At the DFT-r2SCAN level, Au5Mg2 in C2/c shows an unscreened intraband plasma energy of 6.32 eV, a smallest principal value of unscreened ħω_p of 5.77 eV, a −ε′/ε″ (633 nm) of 1.9, a percentage of solar radiation absorbed by an opaque slab of 20 %, a visible light transmittance of a 10 nm film of 34 % and a width of the hyperbolic frequency range of 0.00 eV.
According to DFT-r2SCAN, Sc4BiN3 in P6_3/mmc has an unscreened intraband plasma energy of 4.41 eV, a smallest principal value of unscreened ħω_p of 2.45 eV, an energy of the lowest-lying plasmon of 13.71 eV, a −ε′/ε″ (633 nm) of 0.78, a percentage of solar radiation absorbed by an opaque slab of 44 % and a visible light transmittance of a 10 nm film of 58 %.